| Compound | Space group | Functional | Mean distance from S to its 3 nearest neighbours [Å] | Mean distance from Se to its 3 nearest neighbours [Å] |
|---|---|---|---|---|
| NbSn2Se3S3 | #8 | r²SCAN+D3(BJ) | 2.552 | 2.687 |